Ba3Sr3Ca2 intermetallic (Immm) | DFT-r2SCAN | cohesive energy 1.93 eV/atom | density 2.76 g/cm³
potassium sodium neptunium selenide (KNaNpSe3) (P21/m) | r2SCAN+rVV10 | cohesive energy 4.06 eV/atom | density 5.28 g/cm³ | formation energy with spin-orbit coupling -1.546 eV/atom